Calculated properties

When orthorhombic AlWO4 in Cmmm, No. 65 is calculated with N12, the density of states within about 0.4 eV of the Fermi level is 0.203 states/eV per atom.